Q: What does PBEsol give for nickel yttrium sulfide (Ni3Y2S2) [#166] (lattice fixed to that of Ni3In2S2)?
A: The room-temperature resistivity is 31.1 μΩ-cm.

Task: estimate the r²SCAN result for TiWAlC [P63mc].
Answer: room-temperature resistivity 26.3 μΩ-cm

Q: What does PBEsol give for hafnium zirconium titanium nitride (HfZr2TiN4) [#119]?
A: The room-temperature resistivity is 18.7 μΩ-cm.

Q: What does PBEsol give for hafnium titanium nitride (HfTiN2) [#129]?
A: The room-temperature resistivity is 24.6 μΩ-cm.